Calculated properties

Task: estimate the r2SCAN+U result for CoTeO4 [P21/c].
Answer: mean phonon frequency (Co) 209 cm-1, mean phonon frequency (Te) 253 cm-1 and mean phonon frequency (O) 462 cm-1

Task: estimate the r2SCAN+U result for BaCo$_{4}$Sb$_{2}$O$_{12}$ [I4/m].
Answer: mean phonon frequency (Ba) 89 cm-1, mean phonon frequency (Co) 350 cm-1, mean phonon frequency (Sb) 243 cm-1 and mean phonon frequency (O) 511 cm-1

Task: estimate the r²SCAN result for ZnGaAlS$_{4}$ [I-4].
Answer: mean phonon frequency (Zn) 146 cm-1, mean phonon frequency (Ga) 185 cm-1, mean phonon frequency (Al) 332 cm-1 and mean phonon frequency (S) 268 cm-1

Task: estimate the r²SCAN result for TiMnNiAl [F-43m].
Answer: mean phonon frequency 259 cm-1, Debye temperature of the mean phonon frequency 497 K, widest phonon gap 32 cm-1, zero point energy 48.2 meV/atom and isochoric specific heat at 298 K 0.462 J/(g K)

Task: estimate the r2SCAN+rVV10 result for CdIn$_{4}$P$_{4}$S [R3m].
Answer: mean phonon frequency (Cd) 96 cm-1, mean phonon frequency (In) 123 cm-1, mean phonon frequency (P) 292 cm-1 and mean phonon frequency (S) 241 cm-1

Task: estimate the r²SCAN result for 6H-Ba$_{3}$ZnSb$_{2}$O$_{9}$.
Answer: mean phonon frequency (Ba) 97 cm-1, mean phonon frequency (Zn) 164 cm-1, mean phonon frequency (Sb) 242 cm-1 and mean phonon frequency (O) 389 cm-1

Task: estimate the r2SCAN+rVV10 result for ordered Ba$_{0.8}$Ca$_{0.2}$Te [R-3m].
Answer: mean phonon frequency (Ba) 84 cm-1, mean phonon frequency (Ca) 139 cm-1 and mean phonon frequency (Te) 84 cm-1

Task: estimate the r²SCAN result for Zr$_{6}$CoGa$_{2}$ [P-62m].
Answer: mean phonon frequency (Zr) 140 cm-1, mean phonon frequency (Co) 160 cm-1 and mean phonon frequency (Ga) 148 cm-1